First-principles data

| compound | space group | method | result |
|---|---|---|---|
| As₃CuHf₂ | P-4m2, #115 | DFT-r2SCAN | energy above hull (E_hull) 77 meV/atom; energy of cohesion 4.93 eV per atom; D(E_F) 0.32 per eV per atom; bare Sommerfeld coefficient 4.50 mJ/(mol K²); density ρ 9.91 g/cc; formation enthalpy with spin-orbit coupling -0.726 eV per atom |
| EuCd | Pm-3m | DFT-r2SCAN | energy above hull (E_hull) 0.0 meV/atom; energy of cohesion 2.02 eV per atom; D(E_F) 0.72 per eV per atom; bare Sommerfeld coefficient 3.38 mJ/(mol K²); density ρ 7.36 g/cc |